crystal  symmetry  functional  result
4H-germanium  P6₃/mmc, no. 194  TPSS  volume of the unit cell (8 atoms) 190.0 Å³
CsZnSb  P-6m2  GGA-PBEsol  volume of the unit cell (3 atoms) 105.6 Å³
MgMnTi₄O₈  F-43m, no. 216  MACE-MPA-0 (machine-learned potential)  volume of the unit cell 637.3 Å³; number of formula units Z 4
Sc₂NiAl  P4/mmm, no. 123  AM05  volume of the unit cell 68.56 Å³; number of formula units Z 1; volume per atom 17.14 Å³
Sc₂Rh₆C  Fm-3m, no. 225  r²SCAN  volume of the unit cell 499.7 Å³; number of formula units Z 4
Nb2Ta2CN3  Cmmm  PET-MAD-S 1.6 (machine-learned potential)  volume of the unit cell (Z = 2) 175.0 Å³
Y₄PoTe₃  Pm-3m, no. 221  r2SCAN+SOC  volume of the unit cell (8 atoms) 239.2 Å³
Sc2O3  R-3c  r²SCAN  volume of the unit cell (hexagonal axes, 30 atoms) 350.3 Å³
Bi₃RhZrIr₃O₁₄  R-3m, no. 166  r²SCAN  volume of the unit cell (hexagonal axes, 66 atoms) 801.2 Å³; volume per atom 12.14 Å³
Sr3Ga2O6  C2/m  r²SCAN  volume of the unit cell (22 atoms) 308.7 Å³
chalcopyrite-type CuPN₂  -  r2SCAN+rVV10  volume of the unit cell (16 atoms) 152.0 Å³
Y2Br3Cl3  R3  r2SCAN+rVV10  volume of the unit cell (hexagonal axes, 24 atoms) 772.3 Å³